First-principles data

* TlAsS2 (Cc): DFT-r2SCAN volume of the unit cell 425.4 Å³, number of atoms in the cell 16
* AlCa3Na3As4 (P6_3mc): DFT-HSE06 volume of the unit cell 552.6 Å³, number of atoms in the cell 22
* NaZnP (F-43m): DFT-r2SCAN volume of the unit cell 224.0 Å³, number of formula units Z 4, volume per atom 18.67 Å³
* Pd8Fe (I4/mmm): DFT-r2SCAN volume of the unit cell (Z = 2) 264.3 Å³
* Mo4Zr (R-3m): DFT-r2SCAN volume of the unit cell (hexagonal axes, Z = 3) 249.7 Å³, volume per atom 16.64 Å³
* C6H18AsCl2NSi2 (P-1): r2SCAN+rVV10 volume of the unit cell (60 atoms) 667.2 Å³, volume per atom 11.12 Å³
* Ag2Mn3Ir (Pm): DFT-PBEsol volume of the unit cell (Z = 1) 87.07 Å³
* Al5AgMoW (P4/mmm): DFT-PBEsol volume of the unit cell 121.4 Å³, number of atoms in the cell 8
* SnGa2Cd3O8 (Cm): DFT (LDA) volume of the unit cell 348.9 Å³, number of formula units Z 2, volume per atom 12.46 Å³
* Ag2Nb3 (I4/mmm): optB88-vdW volume of the unit cell (10 atoms) 179.8 Å³
* NiTiBaAs2 (I-4m2): DFT-r2SCAN volume of the unit cell (Z = 2) 217.7 Å³
* ZnSnN2 (R3m): PET-OMat-S+D3(BJ) (machine-learned potential) volume of the unit cell (hexagonal axes) 164.1 Å³, number of atoms in the cell 12, volume per atom 13.68 Å³